compound; space group; system; functional; distance from Rb to its farthest first-shell neighbor [Å]; dilatation ΔV/V [%]
Rb2NaRhI4Br2; C2/m, No. 12; at 1 GPa; r2SCAN meta-GGA; 3.924; -9.032